crystal	space group	functional	mean atomic volume [Å³ per atom]
Y2ScZrN4	P2/m	r²SCAN	13.0
Y$_{10}$Ge$_3$Te$_3$	P-62m, #189	r²SCAN	26.1
AlGaN2	P3m1	MACE-MPA-0+D3(BJ) (machine-learned potential)	10.9
orthorhombic NiFeSnO4	Imma	r2SCAN+U	11.7
BiLiRb$_2$	Cmcm, #63	HSE06	41.6
Al$_5$Rh$_4$Ti	P4/mmm, #123	r²SCAN	13.8
SnMgTh	I4/mmm, #139	r²SCAN	27.2
GdSI	Pmmn	vdW-DF-cx	34.4
GaNiBa	P2$_1$/c, #14	r²SCAN	25.4
ZrCu2Ge	P63/mmc	PBEsol	14.9
MoCrLi$_4$O$_6$	C2, #5	r2SCAN+U	8.9
Rb2TlInBr4	P2/m	MACE-MPA-0 (machine-learned potential)	40.7